Simulation summary

* PrAgAl2 (R-3m), (02-21) surface: r²SCAN (remark: on (02−21), nearest to Al) r2SCAN dissociative adsorption energy of CH₄ (adjacent fragments) -0.38 eV